Computed values

compound & symmetry & method & cell volume (6 atoms) [Å³] \\
\hline
AgNi₂Pt₃ & P4/mmm, #123 & DFT-PBEsol & 82.80 \\